glassy CoSiP (atomic ratio Co:Si:P = 77:13:10) by DFT-r2SCAN (remark: a learned potential made the glass; this method failed its lab check) => κ_lat at T = 300 K 0.89 W/mK